First-principles data

We ran r2SCAN on Zr2Al3C4 in P6_3/mmc and found that its daylight through a 10 nm film is 40 %, its width of hyperbolic range is 0.95 eV and its mean interband ε2 from 800 to 2500 nm is 0.66.

When LaVN2 in P31 is calculated with PBEsol, the density of states within about 0.4 eV of the Fermi level is 0.613 states/eV per atom.

We ran r2SCAN+U on RaCo(SO4)2 in P-1 and found that its sizes of spin moments (with spin-orbit coupling, Co) is 2.63 μB.

When CaYAu2 in P4/mmm is calculated with r2SCAN, the field gradient Vzz (Ca) is 0.86 ×10²¹ V/m², the field gradient's asymmetry (Ca) is 0.00, the quadrupole coupling size (Ca) is 0.844 MHz, the highest NQR line (Ca) is 0.181 MHz, the field gradient Vzz (Y) is -1.55 ×10²¹ V/m² and the field gradient's asymmetry (Y) is 0.00.

We ran r2SCAN on Sc3MnPd12 in P4/mmm and found that its mean Bader charge (Sc) is 1.66 e, its mean Bader charge (Mn) is 0.96 e and its mean Bader charge (Pd) is -0.50 e.

We ran HSE06 on Cl replacing O in Y3O4Br in Cmcm (4c lattice site at (0, 0.57, 0.25) in reduced coordinates) (remark: further charges may be stable) and found that its transition level above valence band (+1/0) is 5.01 eV, its transition level below conduction band (+1/0) is 0.76 eV, its transition level above valence band (0/-1) is 5.35 eV and its transition level below conduction band (0/-1) is 0.42 eV.

In the lab, MgGa2O4 (spinel, Fd-3m) shows a refractive index of 1.88 (single crystal, at 600 nm, ellipsometry). We ran r2SCAN shifted to the HSE06 gap on MgGa2O4 in R3m and found that its refractive index at long wavelengths is 1.82, its electronic permittivity is 3.32, its refractive index at 589 nm is 1.85, its birefringence at long wavelengths is 0.016, its birefringence at 589 nm is 0.016 and its Abbe number is 45.

When AgC3O5N5 in P2_1/c is calculated with r2SCAN, the elastic constant (C11) is 20.8 GPa, the elastic constant (C12) is 5.9 GPa, the elastic constant (C13) is 20.5 GPa, the elastic constant (C22) is 12.0 GPa, the elastic constant (C23) is 9.7 GPa and the elastic constant (C33) is 41.9 GPa.

Measurements on UAs (phase not stated) find an ordered moment of 2.2 μB (for U, 4.2 K, +--+ antiferromagnetic structure, neutron diffraction). We ran HSE06 on CsCl-type UAs and found that its density of states within about 0.2 eV of the Fermi level is 0.484 states/eV per atom, its spin polarisation near the Fermi level is 71.55 % and its largest spin moment on one atom is 2.432 μB.

When RhAs2O6 in C2/m is calculated with r2SCAN, the bulk over shear modulus is 2.05, the longitudinal sound speed is 6.83 km/s, the transverse sound speed is 3.72 km/s, the mean sound speed is 4.14 km/s, the Debye temperature is 567 K and the minimum lattice thermal conductivity is 1.7 W/(m K).

We ran r2SCAN+rVV10 with HSE06 band edges on Fe replacing Sc in Rb2TbScTe4 in P2/m (remark: 4f levels left out) and found that its transition level above valence band (0/-1) is 0.72 eV and its transition level below conduction band (0/-1) is 0.99 eV.

When CaLaSi2 in Pmc2_1 is calculated with r2SCAN, the elastic constant (C11) is 128 GPa, the elastic constant (C12) is 29.3 GPa, the elastic constant (C13) is 40.6 GPa, the elastic constant (C22) is 118 GPa, the elastic constant (C23) is 37.9 GPa and the elastic constant (C33) is 119 GPa.

We ran HSE06 on BaCaAuBi in F-43m and found that its theoretical band gap is 0.63 eV.

We ran r2SCAN on MgSi2 in R-3m and found that its energy of formation is 0.03 eV/atom.

When BaAu2GaAl in P4/nmm is calculated with r2SCAN, the electrons per atom (filled shells, Ba 5p) is 6.0, the band centre from the Fermi level (filled shells, Ba 5p) is -13.46 eV, the electrons per atom (filled shells, Au 5d) is 9.6, the band centre from the Fermi level (filled shells, Au 5d) is -5.04 eV, the electrons per atom (filled shells, Ga 4s) is 1.5 and the band centre from the Fermi level (filled shells, Ga 4s) is -5.84 eV.

We ran r2SCAN with spin–orbit coupling on negative charge carriers (e⁻) in SrAl2Sb2 in R-3m (remark: The undoped crystal's own electrons and holes change the coefficient by 10 μV/K or more up to 10¹⁹ per cm³ at 300 K, up to 10¹⁹ at 600 K and up to 10²⁰ at 900 K, and the second set's often at heavier doping and lower temperature too. Those values hang on the gap, and on giving electrons and holes the same relaxation time. r2SCAN usually makes a gap too narrow. HSE06 gives these bands a gap of 0.29 eV) and found that its Seebeck coefficient at 600 K (doping 1e+18 per cm³) is -58 μV/K, its Seebeck coefficient at 600 K (doping 1e+19 per cm³) is -172 μV/K, its Seebeck coefficient at 600 K (doping 1e+20 per cm³) is -199 μV/K and its Seebeck coefficient at 600 K (doping 1e+21 per cm³) is -60 μV/K.

When Ag3VTe4 in Pmn2_1 is calculated with r2SCAN+rVV10, the electron density of states mass is 4.3 m_e, the effective density of conduction states at 300 K is 2.3e+20 per cm³, the distance to the next conduction band is 0.00 eV, the hole mass is 0.46 m_e, the hole density of states mass is 0.47 m_e and the effective density of valence states at 300 K is 8.1e+18 per cm³.

When Al replacing Fe in a sheet of Fe2Ga2S5 (1 out of 8) is calculated with HSE06 (remark: not the ground state; doubtful: the cells may be in different spin or electronic states, so their differences needn't come from the stated change), the density of states within about 0.4 eV of the Fermi level is 0.034 states/eV per atom.

We ran r2SCAN on Ra2PrNbO6 in C2/m and found that its volume is 16.6 Å³/atom.

When BaNiUSe3 in Cmcm is calculated with r2SCAN+rVV10, the electron mass (along c) is 2.3 m_e, the electron mass (along a) is 4.1 m_e and the electron mass (along b) is 11 m_e.

When HfTaSnS6 in P3m1 (cell parameters taken from HfTaSnSe6) is calculated with rev-vdW-DF2, the density of states within about 0.2 eV of the Fermi level is 0.310 states/eV per atom.

When Sr2SeBr2 in R-3m is calculated with r2SCAN+rVV10 shifted to the HSE06 gap, the refractive index at 589 nm (across c) is 1.97 and the refractive index at 589 nm (along c) is 1.93.

When K2MnI5Br in I4mm is calculated with PBEsol, the lowest optical phonon at the zone centre (negative if imaginary) is -28.91 cm⁻¹.

We ran SevenNet-l3i5 (machine-learned potential) on Ga2SbAs in I-42d (remark: without LO-TO splitting) and found that its top optical phonon is 207 cm-1.